DFT results

Ga5RhU [P4/mmm], (112)-oriented surface, terminated by 2 Ga, with URhGa beneath by r²SCAN => work function 4.07 eV
Al2As4Ga2InP [Cm] by PBEsol0 => volume 22.8 Å³/atom
In3IrPdTi3 [P-6] by r2SCAN+SOC => density of states within about 0.2 eV of the Fermi level 0.670 states/eV per atom
HfN6Zr4 [C2/m] by r²SCAN => shear modulus 150 GPa, Young's modulus 368 GPa
Pt2RhW [Pmmn] by r²SCAN => states at the Fermi level 0.66 per eV per atom
AgZnGaS3 [C2221] by r²SCAN => bulk modulus 73 GPa
AsPdY [Pnma], electrons as charge carriers by r2SCAN + SOC (remark: The undoped crystal's own electrons and holes change the coefficient by 10 μV/K or more up to 10¹⁹ per cm³ at 300 K, up to 10²⁰ at 600 K and up to 10²⁰ at 900 K, and the second set's often at heavier doping and lower temperature too. Those values hang on the gap, and on giving electrons and holes the same relaxation time. r2SCAN can close a real gap. HSE06 gives these bands a gap of 0.02 eV) => Seebeck coefficient at 900 K (doping 1e+18 per cm³) -20 μV/K, Seebeck coefficient at 900 K (doping 1e+19 per cm³) -26 μV/K, Seebeck coefficient at 900 K (doping 1e+20 per cm³) -82 μV/K, Seebeck coefficient at 900 K (doping 1e+21 per cm³) -119 μV/K
beta-Si3N4 [P63/m], Ge on Si's site next to O on N's site by r²SCAN (remark: the host may rearrange around Ge_Si–O_N(-3); some electrons of Ge_Si–O_N(-3) may be the host's own) => transition level above valence band (-1/-3) 5.01 eV
BaTe3(101)/BeSe(110) heterojunction by r2SCAN+rVV10 with HSE06 band edges => valence offset (film less substrate) 0.94 eV, conduction offset (film less substrate) -1.01 eV
Co2PdTe6 [P-31m], (0001)-oriented surface, nonmagnetic calculation by r2SCAN+rVV10 => surface energy 0.35 J/m2
BaCu2SiTe4 [I222] by HSE06 + SOC => undoped Seebeck coefficient with scattering by density of states (300 K) -446 μV/K, undoped Seebeck coefficient with scattering by density of states (600 K) -250 μV/K, undoped Seebeck coefficient with scattering by density of states (900 K) -188 μV/K
rock-salt barium polonide, (100)-oriented surface by r2SCAN+rVV10 => surface ionization energy 4.39 eV